DFT results

Crystal & Symmetry & Functional & Result \\
\hline
monoclinic Ca$_{2}$GeSe$_{4}$ & P2$_{1}$/m, No. 11 & PET-OMAD-S (machine-learned potential) & volume of the unit cell 351.3 Å³; number of formula units Z 2 \\
Cs2HgPdCl6 & I4/mmm & r2SCAN+rVV10 & volume of the conventional unit cell (20 atoms) 578.0 Å³ \\
tetragonal Mo$_{3}$Nb$_{5}$ & P4/mmm, No. 123 & r²SCAN & volume of the conventional unit cell 136.0 Å³; number of formula units Z 1; volume per atom 17.00 Å³ \\
Zr4C3N & Pm-3m & r²SCAN & cell volume (8 atoms) 102.5 Å³ \\
SnAsTe & P-3m1 & vdW-DF3-opt2 & unit-cell volume (6 atoms) 171.7 Å³ \\
hexagonal Rh$_{2}$Co & P-62m, No. 189 & r²SCAN & unit cell volume (Z = 2) 78.66 Å³ \\
cubic silver tetracyanoborate (AgBC$_{4}$N$_{4}$) & P-43m, No. 215 & WC & unit-cell volume (Z = 1) 185.5 Å³ \\
Hf3SnZr4S16 & C2/m & PET-MAD-S 1.6+D3(BJ) (machine-learned potential) & unit cell volume (48 atoms) 1089 Å³ \\
Ir4BiAs3S4 & R3 & GGA-PBEsol & unit cell volume (hexagonal axes, 36 atoms) 607.9 Å³ \\
Sr2AuN & Cmcm & r²SCAN & unit-cell volume (16 atoms) 375.8 Å³ \\
RuIrPtCu & P3m1 & PET-MAD-S 1.6 (machine-learned potential) & cell volume 55.44 Å³; number of formula units Z 1 \\
orthorhombic PtRh$_{4}$Ca$_{2}$B$_{4}$ & Fmmm, No. 69 & r²SCAN & unit-cell volume 604.6 Å³; number of atoms in the cell 44 \\
tetragonal NbTiO$_{4}$ & I-4m2, No. 119 & r²SCAN & unit cell volume 148.4 Å³; number of formula units Z 2; volume per atom 12.37 Å³ \\
NaAg6Te4 & I4/mmm & r2SCAN+rVV10 & cell volume (Z = 2) 556.8 Å³; volume per atom 25.31 Å³ \\
triclinic AuMnAg$_{14}$ & P-1, No. 2 & r²SCAN & volume of the unit cell 275.3 Å³; number of formula units Z 1 \\
VMo2 & I4/mmm & r²SCAN & unit cell volume (6 atoms) 88.94 Å³; volume per atom 14.82 Å³ \\
Ti3Sn & Pm-3n & rev-vdW-DF2 & unit cell volume 141.4 Å³; number of formula units Z 2 \\
monoclinic MgSrBa$_{2}$Te$_{2}$S$_{3}$ & P2$_{1}$/m, No. 11 & r2SCAN+rVV10 & volume of the unit cell 516.2 Å³; number of atoms in the cell 18 \\
BaLa3Te4 & Cmmm & PET-MAD-S 1.6 (machine-learned potential) & conventional cell volume (16 atoms) 572.0 Å³; volume per atom 35.75 Å³ \\
orthorhombic AlTiSe$_{3}$ & Pnma, No. 62 & r²SCAN & volume of the unit cell (20 atoms) 407.1 Å³ \\
cubic Laves phase Al$_{2}$Ca & - & PET-OMAD-S (machine-learned potential) & unit cell volume 501.6 Å³; number of formula units Z 8; volume per atom 20.90 Å³ \\
rhombohedral GeSnSe$_{2}$Te & R3m, No. 160 & rVV10 & volume of the conventional unit cell (hexagonal axes, 15 atoms) 414.5 Å³ \\
orthorhombic Ge$_{2}$S$_{3}$ & Cmcm, No. 63 & r2SCAN+rVV10 & volume of the unit cell (Z = 4) 504.0 Å³; volume per atom 25.20 Å³ \\
tetragonal Fe$_{4}$Na$_{3}$Sb$_{4}$ & I4mm, No. 107 & r²SCAN & volume of the unit cell 526.7 Å³; number of atoms in the cell 22 \\